Computed values

Compound; Space group; Functional; Remark; Result
monoclinic Mg2Ta2O7; C2/m, #12; PET-OMAD-S (machine-learned potential); -; unit cell volume (22 atoms) 298.4 Å³
trigonal SiGe3; P3m1, #156; PBEsol; -; unit cell volume (8 atoms) 177.3 Å³
ZnCdBi4Se8; C2; PBEsol; -; "cell volume 777.1 Å³; number of formula units Z 2; volume per atom 27.75 Å³"
ScZr3N2; P63/mmc; r²SCAN; -; "unit cell volume (12 atoms) 194.2 Å³; volume per atom 16.18 Å³"
trigonal HfMo2ReS8; P3m1, #156; PBE+D3(BJ); -; "unit cell volume 218.6 Å³; number of formula units Z 1"
tetragonal Ti2MoZn3; P4/mmm, #123; r2SCAN+SOC; -; cell volume (6 atoms) 89.07 Å³
monoclinic Zr2PtGeSi; C2/m, #12; r2SCAN+rVV10; -; "conventional cell volume 346.7 Å³; number of atoms in the cell 20"
siderite (FeCO3); -; PBE+U; -; "conventional cell volume (hexagonal axes) 306.3 Å³; number of formula units Z 6; volume per atom 10.21 Å³"
triclinic C13H12BrCl2NO5; P-1, #2; r2SCAN+rVV10; -; "cell volume 732.4 Å³; number of atoms in the cell 68"
monoclinic Sc2InAlN4; P2/m, #10; r²SCAN; -; "conventional cell volume 88.19 Å³; number of formula units Z 1"
FeAu3; I4/mmm; EAM (force field); -; "volume of the conventional unit cell 124.0 Å³; number of atoms in the cell 8; volume per atom 15.50 Å³"
trigonal Au3Pd2Cu2Al2; P3m1, #156; EAM (force field); -; unit-cell volume (Z = 1) 140.3 Å³
tetragonal Sc2Ni4CdPb; P4/mmm, #123; r²SCAN; -; "volume of the unit cell (8 atoms) 122.3 Å³; volume per atom 15.29 Å³"
cubic Rb2MgBeF6; Fm-3m, #225; r2SCAN0; -; unit cell volume (40 atoms) 473.6 Å³
monoclinic Ge2Si3Se5; P2_1, #4; r2SCAN+rVV10; -; "unit-cell volume 522.8 Å³; number of formula units Z 2"
tetragonal Sr2LuRuO6; P4/mmm, #123; PBEsol; not the ground state; "volume of the unit cell (10 atoms) 135.1 Å³; volume per atom 13.51 Å³"